Compound	Symmetry	Functional	Result
cubic Ti₃Sb	-	DFT-r2SCAN	spin polarization of the current (negative for minority spin) 15 %; lowest plasma frequency ω_p along any direction 2.90 eV; maximum directional plasma frequency ω_p,max 2.90 eV; product of bulk resistivity and electron mean free path 19.6 10⁻¹⁶ Ω m²; best-axis resistivity scaling figure of merit ρ_0 × λ 19.6 10⁻¹⁶ Ω m²; product of bulk resistivity and mean free path along the least favourable axis 19.6 10⁻¹⁶ Ω m²
tetragonal NaSn₃Se₄	#139	r2SCAN+rVV10	spin polarization of the current (negative for minority spin) 0.00 %; root-mean-square band velocity at E_F 5.25 10⁵ m/s; lowest plasma frequency ω_p along any direction 2.18 eV; product of bulk resistivity and electron mean free path 28.3 10⁻¹⁶ Ω m²; best-axis resistivity scaling figure of merit ρ_0 × λ 22.5 10⁻¹⁶ Ω m²; product of bulk resistivity and mean free path along the least favourable axis 59.4 10⁻¹⁶ Ω m²